crystal  symmetry  system  theory  remark  formation energy [eV per atom]
CoAs2O4  P4_2/mbc, No. 135  -  r2SCAN+U  -  -1.36
Ba3Ag2O5  Immm  -  DFT-r2SCAN  -  -1.87
Na2AlSi3ON5  P2_1, No. 4  -  DFT-r2SCAN  -  -1.52
Mn3Ga4  Immm, No. 71  -  DFT-r2SCAN  doubtful: it includes the strain energy of another functional's geometry  -0.06
NH4In4Br5  Cmm2, No. 35  -  r2SCAN+rVV10  -  -0.65
NbMnAuSnSi  Pm, No. 6  -  DFT-r2SCAN  -  -0.24
InBi2Te4  R3m, No. 160  R3m ordering, 10% unlike pairs  r2SCAN+D3(BJ)  -  -0.27
ordered Si0.75Ge0.25  C2/m, No. 12  -  r2SCAN+SOC  -  0.02